DFT results

Compound & Space group & System & Theory & Remark & Result \\
\hline
RbScCr2O8 & C2/m & electrons & r2SCAN + SOC & - & highest power factor over relaxation time (300 K) 6.5 ×10¹⁰ W/(m K² s); highest power factor over relaxation time (600 K) 17 ×10¹⁰ W/(m K² s); highest power factor over relaxation time (900 K) 22 ×10¹⁰ W/(m K² s) \\
MgSiP$_{2}$ & Pna2$_{1}$ & negative charge carriers (e⁻) & HSE06 + SOC & - & highest power factor over relaxation time (300 K) 29 ×10¹⁰ W/(m K² s); highest power factor over relaxation time (600 K) 61 ×10¹⁰ W/(m K² s); highest power factor over relaxation time (900 K) 80 ×10¹⁰ W/(m K² s) \\
Na$_{3}$VO$_{3}$S & R3c & negative charge carriers (e⁻) & r2SCAN + SOC & The electrons are so heavy that they may hop rather than move in bands, which the calculation assumes & highest power factor over relaxation time (300 K) 12 ×10¹⁰ W/(m K² s); highest power factor over relaxation time (600 K) 12 ×10¹⁰ W/(m K² s); highest power factor over relaxation time (900 K) 10 ×10¹⁰ W/(m K² s) \\
BaGa$_{2}$B$_{2}$O$_{7}$ & Cmcm & holes & HSE06 + SOC & - & highest power factor over relaxation time (300 K) 13 ×10¹⁰ W/(m K² s); highest power factor over relaxation time (600 K) 17 ×10¹⁰ W/(m K² s); highest power factor over relaxation time (900 K) 18 ×10¹⁰ W/(m K² s) \\
Si7C & P-43m & holes & r2SCAN + SOC & The undoped crystal's own electrons and holes change the coefficient by 10 μV/K or more up to 10²⁰ per cm³ at 300 K, up to 10²⁰ at 600 K and up to 10²⁰ at 900 K, and the second set's often at heavier doping and lower temperature too. Those values hang on the overlap, and on giving electrons and holes the same relaxation time. r2SCAN can close a real gap. HSE06 gives these bands a gap of 0.20 eV & highest power factor over relaxation time (300 K) 11 ×10¹⁰ W/(m K² s); highest power factor over relaxation time (600 K) 39 ×10¹⁰ W/(m K² s); highest power factor over relaxation time (900 K) 81 ×10¹⁰ W/(m K² s) \\
Ca$_{6}$Si$_{2}$O & Fm$\bar{3}$m & holes & r2SCAN + SOC & The undoped crystal's own electrons and holes change the coefficient by 10 μV/K or more up to 10¹⁹ per cm³ at 600 K and up to 10²⁰ at 900 K, and the second set's often at heavier doping and lower temperature too. Those values, of which some even have their sign reversed, hang on the gap, and on giving electrons and holes the same relaxation time. r2SCAN usually makes a gap too narrow. HSE06 gives these bands a gap of 0.73 eV & highest power factor over relaxation time (300 K) 29 ×10¹⁰ W/(m K² s); highest power factor over relaxation time (600 K) 36 ×10¹⁰ W/(m K² s); highest power factor over relaxation time (900 K) 40 ×10¹⁰ W/(m K² s) \\
Sn$_{2}$Sb$_{2}$Te$_{5}$ & P$\bar{3}$m1 & holes & HSE06 + SOC & - & highest power factor over relaxation time (300 K) 25 ×10¹⁰ W/(m K² s) \\
rock salt CaTe & - & holes & HSE06 + SOC & - & highest power factor over relaxation time (300 K) 4.9 ×10¹⁰ W/(m K² s); highest power factor over relaxation time (600 K) 13 ×10¹⁰ W/(m K² s); highest power factor over relaxation time (900 K) 23 ×10¹⁰ W/(m K² s) \\
ordered Cd$_{0.5}$Zn$_{0.5}$S & P$\bar{4}$m2 & holes & r2SCAN + SOC & - & highest power factor over relaxation time (300 K) 13 ×10¹⁰ W/(m K² s); highest power factor over relaxation time (600 K) 44 ×10¹⁰ W/(m K² s); highest power factor over relaxation time (900 K) 78 ×10¹⁰ W/(m K² s) \\
In$_{2}$SiTe & I$\bar{4}$2d & holes & HSE06 + SOC & - & highest power factor over relaxation time (300 K) 6.2 ×10¹⁰ W/(m K² s); highest power factor over relaxation time (600 K) 22 ×10¹⁰ W/(m K² s); highest power factor over relaxation time (900 K) 46 ×10¹⁰ W/(m K² s) \\
1T-HfSe$_{2}$ & - & negative charge carriers (e⁻) & r2SCAN + SOC & The undoped crystal's own electrons and holes change the coefficient by 10 μV/K or more up to 10¹⁸ per cm³ at 600 K and up to 10¹⁹ at 900 K, and the second set's often at heavier doping and lower temperature too. Those values hang on the gap, and on giving electrons and holes the same relaxation time. r2SCAN usually makes a gap too narrow. HSE06 gives these bands a gap of 0.96 eV & highest power factor over relaxation time (with a coefficient of at least 100 microvolt per K, 300 K) 25 ×10¹⁰ W/(m K² s) \\
Cu$_{4}$SnP$_{10}$ & R3m & holes & r2SCAN + SOC & The undoped crystal's own electrons and holes change the coefficient by 10 μV/K or more up to 10¹⁸ per cm³ at 600 K and up to 10¹⁹ at 900 K, and the second set's often at heavier doping and lower temperature too. Those values, of which some even have their sign reversed, hang on the gap, and on giving electrons and holes the same relaxation time. r2SCAN usually makes a gap too narrow. HSE06 gives these bands a gap of 1.04 eV & highest power factor over relaxation time (300 K) 28 ×10¹⁰ W/(m K² s); highest power factor over relaxation time (600 K) 65 ×10¹⁰ W/(m K² s); highest power factor over relaxation time (900 K) 93 ×10¹⁰ W/(m K² s) \\
ordered Sr$_{0.75}$Ca$_{0.25}$F$_{2}$ & I4/mmm & negative charge carriers (e⁻) & r2SCAN + SOC & - & highest power factor over relaxation time (300 K) 3.1 ×10¹⁰ W/(m K² s); highest power factor over relaxation time (600 K) 8.5 ×10¹⁰ W/(m K² s); highest power factor over relaxation time (900 K) 15 ×10¹⁰ W/(m K² s) \\
Mg$_{2}$CdSeS$_{2}$ & Cmc2$_{1}$ & negative charge carriers (e⁻) & r2SCAN + SOC & - & highest power factor over relaxation time (300 K) 2.0 ×10¹⁰ W/(m K² s); highest power factor over relaxation time (600 K) 5.5 ×10¹⁰ W/(m K² s); highest power factor over relaxation time (900 K) 9.8 ×10¹⁰ W/(m K² s) \\
PbC$_{10}$N$_{2}$H$_{8}$Br$_{2}$ & C2/m & holes & r2SCAN + SOC & - & highest power factor over relaxation time (900 K) 13 ×10¹⁰ W/(m K² s) \\
Cu$_{2}$HgSiSe$_{2}$S$_{2}$ & Fmm2 & negative charge carriers (e⁻) & r2SCAN + SOC & The undoped crystal's own electrons and holes change the coefficient by 10 μV/K or more up to 10¹⁸ per cm³ at 600 K and up to 10¹⁹ at 900 K, and the second set's often at heavier doping and lower temperature too. Those values hang on the gap, and on giving electrons and holes the same relaxation time. r2SCAN usually makes a gap too narrow. HSE06 gives these bands a gap of 1.30 eV & highest power factor over relaxation time (with a coefficient of at least 100 microvolt per K, 300 K) 1.5 ×10¹⁰ W/(m K² s); highest power factor over relaxation time (with a coefficient of at least 100 microvolt per K, 600 K) 13 ×10¹⁰ W/(m K² s) \\